DFT results

At the DFT-r2SCAN level, Zn$_2$Ni$_5$As (No. 139) shows a shear modulus μ of 64.9 GPa, an E of 174 GPa, a Poisson ratio of 0.34, a density of 9.10 g/cc, a bulk modulus of 184 GPa and a universal elastic anisotropy index of 0.94.
At the DFT-r2SCAN level, IrCoWV (No. 47) shows an avg. spin mag. moment per Co (own + induced) of 0.59 μB.
According to r2SCAN+rVV10 with HSE06 band edges, a W(110)/β-NaFeO2-type MgSiN$_2$(010) stack has an n-SBH of 2.82 eV.
According to r2SCAN+rVV10, FeBSe$_3$ (No. 31) has a mean atomic volume of 18.8 Å^3/atom.